First-principles data

We ran r2SCAN meta-GGA on a random alloy of Co2Mn0.5Zr0.5Sn (Fm-3m) and found that its mixing energy is 32.0 meV/atom, its alloy interaction parameter is 0.512 eV per shared site, its net magnetic spin moment μ_spin is 0.88 μB per atom, its density is 8.98 g/cm3 and its relative volume deviation from Vegard's law is 0.6 %.

We ran r2SCAN meta-GGA on a statistically disordered mixed crystal of BaSrIn2O5 (Ima2, #46) and found that its mixing energy is 4.3 meV/atom, its alloy interaction parameter is 0.078 eV per shared site, its density is 6.04 g/cm3 and its relative volume deviation from Vegard's law is 0.1 %.

We ran r2SCAN meta-GGA on a statistically disordered mixed crystal of YMgZn0.762Al0.238 (P-62m, #189) and found that its mixing energy is 7.0 meV/atom, its alloy interaction parameter is 0.116 eV per shared site, its density is 4.09 g/cm3 and its relative volume deviation from Vegard's law is 0.0 %.

When a statistically disordered mixed crystal of Sr0.5Ca0.5V3O7 (Pnma, #62) is calculated with r2SCAN+U, the mixing energy is 3.4 meV/atom, the alloy interaction parameter is 0.147 eV per shared site, the net magnetic spin moment μ_spin is 0.00 μB per atom, the density is 3.72 g/cm3 and the relative volume deviation from Vegard's law is -0.4 %.

When a statistically disordered mixed crystal of (Gd0.375Y0.625)2WO6 (P212121, #19) is calculated with r2SCAN meta-GGA, the mixing energy is 0.9 meV/atom, the alloy interaction parameter is 0.017 eV per shared site, the density is 7.13 g/cm3 and the relative volume deviation from Vegard's law is 0.0 %.

When a statistically disordered mixed crystal of CuRh2S2Se2 (Fd-3m, #227) is calculated with r2SCAN meta-GGA, the mixing energy is 8.7 meV/atom, the alloy interaction parameter is 0.061 eV per shared site, the density is 6.43 g/cm3 and the relative volume deviation from Vegard's law is -0.1 %.

We ran r2SCAN meta-GGA on a statistically disordered mixed crystal of Cu2ZnSi0.5Ge0.5S4 (Pmn21, #31) and found that its mixing energy is 1.0 meV/atom, its alloy interaction parameter is 0.031 eV per shared site, its density is 4.23 g/cm3 and its relative volume deviation from Vegard's law is 0.0 %.

We ran r2SCAN meta-GGA on a statistically disordered mixed crystal of Ta0.5V0.5Si2 (P6222, #180) and found that its mixing energy is 22.0 meV/atom, its alloy interaction parameter is 0.265 eV per shared site, its net magnetic spin moment μ_spin is 0.00 μB per atom, its density is 7.05 g/cm3 and its relative volume deviation from Vegard's law is 0.7 %.

When a statistically disordered mixed crystal of MgW0.35Mo0.65O4 (P2/c, #13) is calculated with r2SCAN meta-GGA, the mixing energy is -0.2 meV/atom, the alloy interaction parameter is -0.004 eV per shared site, the density is 5.46 g/cm3 and the relative volume deviation from Vegard's law is 0.0 %.

We ran r2SCAN+rVV10 on a random alloy of Pb0.933Ge0.067Se (Fm-3m) and found that its mixing energy is 6.8 meV/atom, its alloy interaction parameter is 0.220 eV per shared site, its density is 8.02 g/cm3 and its relative volume deviation from Vegard's law is 0.9 %.

We ran r2SCAN meta-GGA on a statistically disordered mixed crystal of Ca4Ir0.5Pd0.5O6 (R-3c, #167) and found that its mixing energy is 0.6 meV/atom, its alloy interaction parameter is 0.028 eV per shared site, its net magnetic spin moment μ_spin is 0.05 μB per atom, its density is 4.83 g/cm3 and its relative volume deviation from Vegard's law is 0.0 %.

When a statistically disordered mixed crystal of LaCu0.25Al0.75O3 (R-3c, #167) is calculated with r2SCAN meta-GGA, the mixing energy is 19.8 meV/atom, the alloy interaction parameter is 0.528 eV per shared site, the net magnetic spin moment μ_spin is 0.00 μB per atom, the density is 6.68 g/cm3 and the relative volume deviation from Vegard's law is 0.3 %.

We ran r2SCAN meta-GGA on a statistically disordered mixed crystal of Sr0.938Ru0.062O (Fm-3m, #225) and found that its mixing energy is 17.5 meV/atom, its alloy interaction parameter is 0.599 eV per shared site, its net magnetic spin moment μ_spin is 0.00 μB per atom, its density is 5.24 g/cm3 and its relative volume deviation from Vegard's law is -1.0 %.

We ran r2SCAN meta-GGA on a statistically disordered mixed crystal of BPAs (As fraction 0.108) (F-43m, #216) and found that its mixing energy is 4.5 meV/atom, its alloy interaction parameter is 0.094 eV per shared site, its density is 3.25 g/cm3 and its relative volume deviation from Vegard's law is -0.1 %.